Calculated properties

cubic HfZr3O (Pm-3m, #221) by BEEF-vdW => volume of the conventional unit cell (5 atoms) 94.28 Å³